DFT results

TiTa$_{3}$W$_{9}$Ru$_{2}$ (No. 107) | r2SCAN | net magnetic moment: 0.00 μB/formula unit
CaNi$_{4}$P$_{2}$ (No. 136) | r2SCAN | total spin moment per formula unit: 0.00 μB
Gd$_{25}$Mo$_{3}$O$_{48}$ (No. 148) | r2SCAN (remark: the magnetic order is undecided) | net moment per formula unit: 172.00 μB
RuAg6Pd2 (Immm) | optB88-vdW (remark: another spin order may be lower) | total spin moment per formula unit: 1.76 μB
Ni$_{3}$Be$_{2}$Si$_{3}$ (No. 160) | PBEsol | net moment: 0.00 μB/formula unit
Na4Co7O16 (P21) | PBEsol (remark: doubtful: two programs disagree under PBEsol; another spin order may be lower) | total magnetic moment: 11.00 μB/formula unit
Fe4N (R-3m) | r2SCAN (remark: the magnetic order is undecided) | magnetic moment: 11.06 μB/formula unit
Li2Zn3H (P-3m1) | r2SCAN | magnetic moment: 0.00 μB/formula unit
ZnCrPa$_{2}$O$_{8}$ (No. 12) | r2SCAN | magnetic moment: 0.00 μB per formula unit
FeTaO$_{4}$ (No. 88) | r2SCAN | magnetic moment: 0.00 μB per formula unit
Ti$_{2}$PdCu (No. 139) | r2SCAN | total magnetic moment per formula unit: 0.00 μB
L10 AuNi | WC | magnetic moment: 0.38 μB/formula unit
Rb2AgInBr6 (Fm-3m) | r²SCAN+rVV10 | net magnetic moment: 0.00 μB/formula unit
Y$_{4}$AsS$_{3}$ (No. 139) | r2SCAN | total magnetic moment per formula unit: 0.00 μ_B
Cd3In2Se6 (R3) | r²SCAN+rVV10 | net moment per formula unit: 0.00 μB
NiSc6Se5 (C2/m) | r2SCAN | net moment per formula unit: 0.00 μB
Rb$_{10}$Au$_{4}$Se (No. 166) | r2SCAN | magnetic moment: 2.54 μB per formula unit
Gd$_{3}$Pb$_{7}$ (No. 65) | HSEsol (remark: another spin order may be lower) | total spin moment: 21.49 μB per formula unit
CoWF6 (R-3) | HSE06 | net moment: 1.00 μB/formula unit
Rb$_{2}$NiScF$_{6}$ (No. 139) | r²SCAN+U (remark: the magnetic order is undecided) | magnetic moment: 0.00 μB/formula unit
K$_{2}$CrS$_{2}$ (No. 71) | r2SCAN | total magnetic moment: 0.00 μB per formula unit
LaLuF$_{6}$ (No. 12) | r2SCAN | net moment per formula unit: 0.00 μB
KScRu2O6 (Amm2) | PBE (remark: another spin order may be lower) | total magnetic moment per formula unit: 1.62 μ_B
PbGeO$_{3}$ (No. 148) | rev-vdW-DF2 | total magnetic moment: 0.00 μB/formula unit